First-principles data

PET-OMat-S (machine-learned potential) gives In2SbBi (P-4m2, No. 115) a volume of 38.4 Å^3/atom.